formula; space group; theory; result
Ge2Bi2Te5; Cm, No. 8; MACE-MPA-0 (machine-learned potential); "unit cell volume 607.3 Å³; number of formula units Z 2"
Zr2S3; Fddd, No. 70; r²SCAN; "unit cell volume (80 atoms) 1643 Å³; volume per atom 20.54 Å³"
In2Al2BP5; Cm, No. 8; PET-OMat-S+D3(BJ) (machine-learned potential); unit cell volume (20 atoms) 399.1 Å³
Pd8In3Sb; P-6m2, No. 187; LAK; unit cell volume (Z = 1) 217.7 Å³
BaPdO3; P63/mmc, No. 194; LDA; "unit cell volume 141.3 Å³; number of formula units Z 2; volume per atom 14.13 Å³"
NaBi3O4At2; Amm2, No. 38; r²SCAN; "unit cell volume 447.8 Å³; number of atoms in the cell 20; volume per atom 22.39 Å³"
fluorite-type SrCl2; Fm-3m; LDA; "unit cell volume 316.2 Å³; number of formula units Z 4"
ZrTi2C3; Immm; PBEsol; "unit cell volume 130.8 Å³; number of atoms in the cell 12"
Cu2SiTe3; Cc, No. 9; PBEsol; unit cell volume (24 atoms) 613.2 Å³
RbTbVO4; Pbcm, No. 57; PBE+U; unit cell volume (28 atoms) 405.2 Å³
AlN; -; r²SCAN; "unit cell volume 41.54 Å³; number of atoms in the cell 4"
LaPd2Au4; I4/mmm; r2SCAN+SOC; "unit cell volume 266.7 Å³; number of atoms in the cell 14"